Simulation summary

| crystal | space group | theory | static permittivity |
|---|---|---|---|
| WYBa2O6 | P4_2/m, no. 84 | r2SCAN+U and HSE06 | 29.1 |